DFT results

Formula, Space group, Case, Theory, Remark, Result
CdI2-type silicon(IV) sulfide, -, under biaxial strain of +3% in the (0001) plane, HSE06+D3, -, lowest optical phonon frequency at Γ (imaginary shown as negative) 238.4 cm-1
Ag₃K₂FrP₂, R-3m, -, r2SCAN+rVV10, -, distance to the convex hull 0.0 meV/atom; crystal density 5.21 g/cc; energy of formation including the spin-orbit interaction -0.403 eV per atom
PaTiO4, P2/c, -, r2SCAN, -, magnitude of the Ti spin magnetic moment with spin-orbit coupling 0.46 Bohr magnetons
tetragonal scheelite bismuth orthovanadate, -, vanadium self-interstitial, DD-RSH-CAM, -, (0/1-) thermodynamic transition level above the valence band edge 3.41 eV
Ga₃Zn₅, Cmmm, -, r2SCAN, -, unscreened Drude plasma frequency ħω_p 11.44 eV; smallest eigenvalue of the unscreened plasma frequency tensor 11.08 eV; lowest plasmon energy 13.25 eV; −ε1/ε2 at 633 nm 1.2; absorptance averaged over the solar spectrum in the opaque limit 11 %; T_vis of a 10 nm film 9 %
Cu₄Zr₃Si₂, P-62m, -, r2SCAN, -, "single-axis rms displacement u_rms (Zr, 0 K) 0.035 Å; single-axis rms displacement u_rms (Cu, 0 K) 0.042 Å; single-axis rms displacement u_rms (Si, 0 K) 0.046 Å"
TiHfSbP, P6₃mc, -, r2SCAN, -, Ti quadrupolar coupling constant CQ (absolute value) 6.89 MHz; highest-frequency Ti NQR line 1.48 MHz; electric field gradient Vzz at Sb -5.84 ×10²¹ V/m²; Sb quadrupolar asymmetry parameter ηQ 0.00; Sb quadrupolar coupling constant CQ (absolute value) 76.7 MHz; highest-frequency Sb NQR line 23.0 MHz
Ta₄Ba₅O₁₅, P-3m1, positive charge carriers (holes), HSE06 with spin–orbit coupling, -, thermoelectric power at room temperature and a carrier density of 1e+18 cm⁻³ 598 uV/K; thermoelectric power at room temperature and a carrier density of 1e+19 cm⁻³ 401 uV/K; thermoelectric power at room temperature and a carrier density of 1e+20 cm⁻³ 218 uV/K; thermoelectric power at room temperature and a carrier density of 1e+21 cm⁻³ 100 uV/K
Ag₃NSeO₃, R3c, XPS O 1s signal, HSE06, -, binding energy EB (E_VBM = 0) 528.95 eV
Sb₂O₃ (diantimony trioxide), Pccn, "Oᵢ, at the chemical potential limit most favorable to the defect", r2SCAN with HSE06 band edges, further charges may be stable, "defect formation energy ΔHD,q (q = 0, EF = EV) 1.21 eV; defect formation energy ΔHD,q (q = -2, EF = EV) 4.37 eV"
CaSn2Se4, Cmcm, -, r2SCAN+rVV10, -, "width of the hyperbolic region 0.16 eV; mean ε2 over 800–2500 nm (interband only, no Drude term) 8.8"
Sn₂NiCa, P2₁/m, -, r2SCAN, -, formation energy -0.47 eV per atom
Sr₂Ba₂AsSbBr₂, P2/m, -, HSE06, without LO-TO splitting, highest optical phonon frequency at Γ 144 cm-1
NaGaGeO4, I-4, -, r2SCAN, -, distance to the convex hull 21 meV/atom; E_coh 4.71 eV per atom; crystal density 3.82 g/cc
ordered Si₀.₂₅Ge₀.₇₅O₂, P2, -, PBEsol, -, mean atomic volume 8.8 Å^3/atom
TiNiLa₂O₆, R-3, -, r2SCAN+U, -, me* 7.40 m_e
PtRhIrTi, Pmmm, uniaxial strain ε = -3% along [100], PET-OMAD-S (machine-learned potential), -, lowest optical phonon frequency at Γ (imaginary shown as negative) 121.6 cm-1
P-62m TaN(11-20) on Im-3m Nb(110), -, -, r2SCAN+rVV10, -, minimum interfacial distance 2.06 Å
TiInK₂I₆, P1, -, r2SCAN+U+rVV10 shifted to the HSE06 gap, -, static index of refraction (electronic only) 2.18; electronic contribution to the dielectric constant 4.76; n at 589 nm 2.13; birefringence in the long-wavelength limit 0.092; birefringence at 589 nm 0.372; direct absorption onset at α = 1 μm⁻¹ 1.82 eV
K₃SbS₃ (potassium trithioantimonate(III)), P2₁3, at T = 300 K, r2SCAN+rVV10, -, median mean free path (MFP) of heat-conducting phonons 15 nm; median vg of heat-carrying phonons 1.8 km/s; median relaxation time of heat-carrying phonons 5.7 ps
rutile RuO₂(101)/trigonal Ta₂C(01-11), -, -, r2SCAN+rVV10, -, separation work 3.81 J m⁻²; minimum interfacial distance 1.89 Å; contact potential across the interface 0.67 eV
CdCaCs₂I₆, P-3m1, -, r2SCAN+rVV10, -, Ca quadrupolar coupling constant CQ (absolute value) 0.112 MHz; highest-frequency Ca NQR line 0.024 MHz; electric field gradient Vzz at Cd -0.38 ×10²¹ V/m²; Cd quadrupolar asymmetry parameter ηQ 0.00; electric field gradient Vzz at I 18.8 ×10²¹ V/m²; I quadrupolar asymmetry parameter ηQ 0.56
SrCu2Al3, Cmcm, -, r2SCAN, -, Cu–Al nearest-neighbor distance 2.48 Å; Sr–Al nearest-neighbor distance 3.31 Å
UKRbCl₆, P-31c, -, r2SCAN+U, -, Rb 4p electron count per atom (filled states) 6.0; occupied Rb 4p band center relative to the valence band maximum -9.73 eV; K 3p electron count per atom (filled states) 6.0; occupied K 3p band center relative to the valence band maximum -12.40 eV; U 6d electron count per atom (filled states) 2.1; U 5f electron count per atom (filled states) 2.7
Pt₂Nb₂Se₅Te₃, P3m1, -, HSE06, -, density of states within about 0.4 eV of the Fermi energy 0.361 states/eV per atom
TaSrP₂O₈, C2/m, under biaxial strain of -1% in the (001) plane, PBEsol, -, longest P–X distance (X = first-shell neighbor) 1.562 Å; (001) out-of-plane strain 1.120 %
CuIn2AsTe2, I-4m2, -, Boltzmann equation in r2SCAN, without scattering by electrons, "r2SCAN Boltzmann-transport lattice thermal conductivity anisotropy (highest/lowest direction) at room temperature 1.45; lowest directional κL at room temperature (r2SCAN, phonon BTE) 6.70 W m⁻¹ K⁻¹; direction-averaged lattice contribution to the thermal conductivity at room temperature from Boltzmann transport theory at the r2SCAN level 8.70 W m⁻¹ K⁻¹"
ordered Sn₀.₁₂₅Ge₀.₇₅Si₀.₁₂₅, P3m1, 1.5 GPa, r2SCAN, -, a-axis lattice constant 4.036 Å; unit-cell parameter c 13.26 Å; crystal density 5.170 g/cc; mean nearest-neighbour (NN) spacing 2.455 Å; d_min(Sn–first shell) 2.547 Å; longest Sn–X distance (X = first-shell neighbor) 2.592 Å
Li8N2Se, I41md, "Ce on Li's site, site 4a at 0 0 0.42, in the growth that favours it most", r2SCAN with HSE06 band edges, -, "defect formation energy ΔHD,q (q = +3, EF = EV) -1.89 eV; defect formation energy ΔHD,q (q = +2, EF = EV) -0.46 eV; defect formation energy ΔHD,q (q = +1, EF = EV) 2.23 eV; defect formation energy ΔHD,q (q = 0, EF = EV) 5.09 eV; defect formation energy ΔHD,q (q = -1, EF = EV) 8.50 eV; defect formation energy ΔHD,q (q = -2, EF = EV) 11.19 eV"
Au₂SiSb, R-3m, antimony-121 Mössbauer spectra, r2SCAN, -, chemical isomer shift of antimony with respect to InSb -2.89 mm/s; Sb quadrupole coupling constant 1.42 mm/s; electric field gradient Vzz at Sb -3.25 ×10²¹ V/m²; Sb quadrupolar asymmetry parameter ηQ 0.00
Yb₂SrO₄, Pnma, -, r2SCAN, -, Yb 5d electron count per atom (filled states) 1.2; occupied Yb 5d band center relative to the valence band maximum -3.11 eV; Yb 4f electron count per atom (filled states) 13.1; occupied Yb 4f band center relative to the valence band maximum -1.59 eV; O 2p electron count per atom (filled states) 5.0; occupied O 2p band center relative to the valence band maximum -2.51 eV
TeO₂ (tellurium(IV) oxide), P-1, conduction-band electrons, r2SCAN with spin–orbit coupling, -, thermoelectric power at 600 K and a carrier density of 1e+18 cm⁻³ -714 uV/K; thermoelectric power at 600 K and a carrier density of 1e+19 cm⁻³ -515 uV/K; thermoelectric power at 600 K and a carrier density of 1e+20 cm⁻³ -319 uV/K; thermoelectric power at 600 K and a carrier density of 1e+21 cm⁻³ -133 uV/K